First-principles data

Q: What does hybrid DFT (HSE06) give for the Li–As complex (Li_Ga–As_N) in GaN (remark: As_N–Li_Ga(+4) can rearrange into a lower defect; As_N–Li_Ga(+4) may not be converged; As_N–Li_Ga can rearrange into a lower defect; a lower state of As_N–Li_Ga(+4) may be missing)?
A: The metastable ε(4+/3+) − E_v is 0.42 eV and the metastable E_c − ε(4+/3+) is 2.78 eV.

Task: estimate the r2SCAN+rVV10 result for TlInSnBr4 [Cmcm].
Answer: average volume per atom 37.7 A^3/atom